{"formula": "chalcopyrite MgGeAs2(100)/orthorhombic BaTiO3(100)", "xc": "r2SCAN+rVV10", "work per unit area to separate the interface into two free surfaces [J/m²]": 1.37, "minimum atom–atom distance between film and substrate [Å]": 1.81, "interface dipole (ID) [eV]": -0.177}
{"formula": "orthorhombic RbO(011)/tetragonal CuGaS2(110)", "xc": "r2SCAN+rVV10", "work per unit area to separate the interface into two free surfaces [J/m²]": 0.273, "minimum atom–atom distance between film and substrate [Å]": 3.25, "interface dipole (ID) [eV]": -2.10}
{"formula": "trigonal Hf2N2S(0001)/tetragonal ZrO2(101)", "xc": "r2SCAN+rVV10", "work per unit area to separate the interface into two free surfaces [J/m²]": 3.11, "minimum atom–atom distance between film and substrate [Å]": 2.03, "interface dipole (ID) [eV]": -0.04}
{"formula": "aluminium diboride-structured ScB2(10−11)–Ba(110) interface", "xc": "r2SCAN+rVV10", "reversible work per unit area to separate the interface into two free surfaces [J/m²]": 1.59, "metal–substrate work of adhesion Wa (not exceeding 2σ_metal) [J/m²]": 0.80, "contact angle (CA) [degrees]": 0, "equilibrium interface separation deq [Å]": 2.60}
{"formula": "cubic BaNbO3(110)/tetragonal CuGaSe2(110)", "xc": "r2SCAN+rVV10", "remark": "this method failed a lab check: work of separation", "work per unit area to separate the interface into two free surfaces [J/m²]": 1.09}
{"formula": "hexagonal AlN(10-10)/monoclinic BiVO4(11-1), coincidence cell 4", "xc": "r2SCAN+rVV10", "work per unit area to separate the interface into two free surfaces [J/m²]": 1.64, "minimum atom–atom distance between film and substrate [Å]": 1.81, "interface dipole (ID) [eV]": 0.689}
{"formula": "cubic YNiBi(100)/rhombohedral CuAlO2(01-12)", "xc": "r2SCAN+rVV10", "work per unit area to separate the interface into two free surfaces [J/m²]": 0.94, "minimum atom–atom distance between film and substrate [Å]": 1.94, "interface dipole (ID) [eV]": 0.10}
{"formula": "cubic TmAu(110)/zircon-type CaCrO4(101)", "xc": "r2SCAN+rVV10", "remark": "this method failed a lab check: work of separation", "work per unit area to separate the interface into two free surfaces [J/m²]": 3.20}
{"formula": "CrB-type NiB(010)/cubic CaO(100)", "xc": "r2SCAN+rVV10", "remark": "this method failed a lab check: work of separation", "work per unit area to separate the interface into two free surfaces [J/m²]": 0.797}
{"formula": "hexagonal Be(10-11)/CuAl2-type FeSn2(101)", "xc": "r2SCAN+rVV10", "work per unit area to separate the interface into two free surfaces [J/m²]": 1.76, "minimum atom–atom distance between film and substrate [Å]": 2.28, "work function of Be minus that of FeSn2 [eV]": 0.887}
{"formula": "fcc Cu(100)/orthorhombic Sr2Ge(100), coincidence cell 3", "xc": "r2SCAN+rVV10", "remark": "this method failed a lab check: work of separation", "work per unit area to separate the interface into two free surfaces [J/m²]": 1.24}
{"formula": "tetragonal NiF2(100)/orthorhombic Te2SO7(010)", "xc": "r2SCAN+rVV10", "work per unit area to separate the interface into two free surfaces [J/m²]": 0.345, "minimum atom–atom distance between film and substrate [Å]": 2.04, "interface dipole (ID) [eV]": 1.09}